{"compound": "LiPS4Zn", "space_group": "I-4, tetragonal", "method": "r2SCAN+rVV10", "volume of the conventional unit cell [Å³]": 275.5, "number of formula units Z": 2}
{"compound": "Mg5O4Pd", "space_group": "R-3m, rhombohedral", "method": "PBE", "conventional cell volume (hexagonal axes, Z = 3) [Å³]": 333.6}
{"compound": "Ca8HP5", "space_group": "I-4, tetragonal", "method": "r2SCAN", "volume of the unit cell [Å³]": 655.5, "number of atoms in the cell": 28}
{"compound": "GaNSc3", "space_group": "Pm-3m, cubic", "method": "r2SCAN", "unit cell volume (Z = 1) [Å³]": 83.40}